DFT results

compound, space group, case, method, result, observed
3R-MoSe2, -, "two-dimensional crystal, 2-layer slab", PET-OMat-S+D3(BJ) (machine-learned potential), energy of cleavage 0.57 J m⁻², -
BaSr3Ti4O12, "P4/mmm, no. 123", -, r2SCAN, formation enthalpy -3.44 eV/atom, -
NaIn3Bi, Cm, -, r2SCAN+rVV10, volume 26.8 A^3/atom, -
cubic perovskite NaTaO3, -, -, r2SCAN, density ρ 6.82 g/cm^3; E_compound − E_competing phases 24 meV per atom; cohesive energy per atom 6.39 eV/atom, "NaTaO3 (perovskite type, Pnma): density 7.119 g/cm³ (X-ray cell volume)"
CaPdAs2, "Cmcm, no. 63", -, r2SCAN+rVV10, magnetic moment per atom 0.00 μB/atom, -
Co2HfSi2, "I4/mmm, no. 139", -, LDA, volume 12.7 A^3/atom, -
AcAlS3, "P6_3/mmc, no. 194", -, r2SCAN, magnetic moment per atom 0.00 μB/atom, -
HgV2O6, "C2/m, no. 12", -, r2SCAN, density ρ 5.53 g/cm^3; E_compound − E_competing phases -15 meV per atom; cohesive energy per atom 5.04 eV/atom, -
KReO4, "I-42m, no. 121", -, r2SCAN, density ρ 4.24 g/cm^3; E_compound − E_competing phases 46 meV per atom; cohesive energy per atom 5.30 eV/atom, "KReO4 (tetragonal, I41/a): density 4.68 g/cm³"
Hg3OCl, "C2/c, no. 15", -, r2SCAN, computed band gap 1.59 eV, -
Tl2BaSnS4, "P2_12_12, no. 18", -, r2SCAN+rVV10, density ρ 5.84 g/cm^3; E_compound − E_competing phases 25 meV per atom; cohesive energy per atom 3.84 eV/atom, -
Fe2Se3S, Pm, -, PBEsol, polycrystalline transverse sound velocity 3.951 km s⁻¹; θD from elastic constants 524.3 K, -
Cs2NaSbBr6, "Fm-3m, no. 225", -, r2SCAN, density ρ 4.02 g/cm^3; E_compound − E_competing phases 11 meV per atom; cohesive energy per atom 2.80 eV/atom, -
Ag2Ga3, "P-3m1, no. 164", -, PBEsol, min. optical phonon freq. at Γ (imag. as negative) 54.55 1/cm, -
RhPb2, "I4/mmm, no. 139", -, PBE, magnetic moment per atom 0.00 μB/atom, -
Ta2RuCu, I4/mmm, -, PET-OMAD-S (machine-learned potential), min. optical phonon freq. at Γ (imag. as negative) 99.46 1/cm, -